DFT results

## LaPd6Sn4 in P-6m2
DFT (r2SCAN) results
calculated band gap with spin-orbit coupling: 0.00 eV

## AgBi2NbO6 in P2_1/c, #14
DFT (r2SCAN) results
bulk over shear modulus: 1.86
longitudinal sound speed: 4.02 km/s
transverse sound speed: 2.25 km/s
mean sound speed: 2.50 km/s
Debye temperature: 304 K
minimum lattice thermal conductivity: 0.79 W/(m K)